1. SrCrTiP3O12 (space group R3c, no. 161): r²SCAN+U net magnetization 0.00 μB/atom
2. Sc3As2 (space group Pnma, no. 62): r2SCAN phonon contribution to the Helmholtz free energy (T = 50 K) 34 meV per atom, phonon contribution to the Helmholtz free energy (T = 100 K) 32 meV per atom, phonon contribution to the Helmholtz free energy (T = 200 K) 16 meV per atom, phonon contribution to the Helmholtz free energy (T = 298 K) -10 meV per atom, phonon contribution to the Helmholtz free energy (T = 600 K) -134 meV per atom, phonon contribution to the Helmholtz free energy (T = 1000 K) -356 meV per atom
3. crystalline AlOs–a-HfO2 interface, interfacial oxygen 2 nm⁻²: r²SCAN with HSE06 band edges (remark: a learned potential made the glass; doubtful) p-type Schottky barrier 3.656 eV
4. SnMnMgO4 (space group Imma, no. 74): r²SCAN+U specific heat c_v at 298 K 0.516 J/(g K)
5. MnNa2RbBr6 (space group P1, no. 1): r²SCAN+U+rVV10 average Bader volume of Rb 29.3 Å³, average Bader volume of Na 9.9 Å³, average Bader volume of Mn 12.4 Å³, average Bader volume of Br 40.7 Å³
6. Si3B22C4 (space group Cm): diffusion Monte Carlo on cohesion (with LDA's fixed nodes) atomisation energy per atom calculated with diffusion QMC 6.12 eV/atom
7. VW3S4Se4 (space group P3m1, no. 156), neutral selenium on the sulfur site (Se_S) (site 3 of 4), pure-element reservoirs, 36-atom supercell: r²SCAN+D3(BJ) energy of formation 0.51 eV
8. tetragonal zircon VBiO4: r²SCANh bulk elastic modulus 128 GPa [experimental value: VBiO4 (C2/c): bulk modulus = 150 GPa]
9. NbTa2Se4 (space group Pm, no. 6): PET-MAD-S 1.6 (machine-learned potential) (remark: without LO-TO splitting) ω_max(Γ) 289 cm^-1
10. (110) ZnSr3 surface (space group P4/mmm, no. 123): r²SCAN+rVV10 E_surf 0.52 J/m²
11. NaH4I (space group Immm): r²SCAN+rVV10 a-axis hole effective mass 0.45 m_e, hole mass along the b-axis 2.0 m_e
12. (111) V4MnSe8 surface (space group F-43m, no. 216), top layer V, then 3 Se, from the bulk band edges: r2SCAN E_vac − E_VBM 4.35 eV
13. Zn7AgLa2 (space group P-4m2, no. 115): r2SCAN plasma frequency 4.10 eV, Fermi velocity v_F (rms) 3.87 ×10⁵ m/s, product of electrical resistivity ρ and carrier mean free path λ 13.1 ×10⁻¹⁶ Ω m², ħω_p,min 3.33 eV, highest plasma frequency ω_p in any direction 4.43 eV, ρλ product along the best axis 11.1 ×10⁻¹⁶ Ω m²
14. (10-1) WZrHf14O32 surface (space group P1, no. 1): r2SCAN E_surf 1.60 J/m²
15. Ag2KSbS4 (space group I-42m, no. 121): r²SCAN+rVV10 calculated band gap E_g 0.59 eV
16. SnGeSe4 (space group P21/m), sheet, 2 layers: r²SCAN+D3(BJ) cleavage energy E_cl 0.31 J/m²
17. Mg(0001) deposited on YF3(001) (β-YF3 structure): r²SCAN+rVV10 equilibrium interface separation d_eq 1.71 Å
18. BeYbF4 (space group P2_1/c, no. 14): r2SCAN calculated direct band gap with SOC 0.06 eV
19. Ta2CuO6 (space group Imm2, no. 44), gold substitutional on copper (AuCu), substituted fraction x = 1/4: PBEsol+DMFT (remark: doubtful: the run may have ended in a false, metastable or unconverged electronic or spin state) largest local d moment surviving at long times in the paramagnet 0.967 μB, largest instantaneous d-shell magnetic moment 0.996 μB
20. Zn4CuMg5 (space group P4/mmm, no. 123): r2SCAN bulk elastic modulus 61 GPa
21. Zr3IrCu2Al3 (space group P-62m): r2SCAN G 71.7 GPa, Young modulus 184 GPa, lateral contraction ratio ν 0.28, mass density 7.37 g/cm³, B 142 GPa, A_U 0.66
22. CuAu-ordered AlGaAs2, arsenic on the gallium site (AsGa): r²SCAN with HSE06 band edges unpaired electron count at charge +2 0.00, unpaired electron count at charge +1 1, unpaired electron count at charge 0 0.00
23. Al3RhSc2 (space group R-3m, no. 166): r2SCAN average Bader volume of Sc 12.0 Å³, average Bader volume of Rh 30.7 Å³, average Bader volume of Al 16.0 Å³
24. CdSO3 (space group R-3): r2SCAN average Bader volume of Cd 14.8 Å³, average Bader volume of S 13.6 Å³, average Bader volume of O 14.3 Å³